DFT results

1. Cr2MnV8 [C2/m, no. 12]: r²SCAN free-carrier plasma frequency 3.85 eV, Fermi velocity v_F (rms) 2.67 ×10⁵ m/s, figure of merit ρ_0λ 10.1 ×10⁻¹⁶ Ω m², lowest plasma frequency ω_p 3.40 eV, ħω_p (max) 4.09 eV, resistivity scaling figure of merit ρλ for the best axis 8.45 ×10⁻¹⁶ Ω m²
2. Al3FeIn2Y3 [P-62m, no. 189]: r²SCAN free-carrier plasma frequency 1.80 eV, Fermi velocity v_F (rms) 3.10 ×10⁵ m/s, figure of merit ρ_0λ 49.5 ×10⁻¹⁶ Ω m², lowest plasma frequency ω_p 1.77 eV, ħω_p (max) 1.87 eV, resistivity scaling figure of merit ρλ for the best axis 44.1 ×10⁻¹⁶ Ω m²